Computed values

compound, symmetry, method, result
TaMo2W6, Imm2, DFT (PBEsol), unit cell volume 283.7 Å³; number of atoms in the cell 18
Sn2PbC, I-42d, DFT (r2SCAN), unit-cell volume 399.2 Å³; number of formula units Z 4; volume per atom 24.95 Å³